First-principles data

We ran GGA-PBEsol on Cu2ZrGa (Fm-3m) and found that its logarithmic mean energy of the phonons that couple is 9.8 meV, its London penetration depth without defects is 44 nm, its coherence length without defects is 1184 nm and its product of λ and the phonons' mean square energy is 89 meV². When PbPdTe (P2_13) is calculated with GGA-PBEsol, the logarithmic mean energy of the phonons that couple is 8.7 meV and the product of λ and the phonons' mean square energy is 43 meV². We ran GGA-PBEsol on Mg3B4 (Immm) and found that its logarithmic mean energy of the phonons that couple is 51.3 meV and its product of λ and the phonons' mean square energy is 1014 meV². We ran GGA-PBEsol on LaGe5 (Immm) and found that its logarithmic mean energy of the phonons that couple is 12.3 meV, its London penetration depth without defects is 42 nm, its coherence length without defects is 103 nm, its spread of the superconducting gap over the Fermi surface is 30 % and its product of λ and the phonons' mean square energy is 174 meV².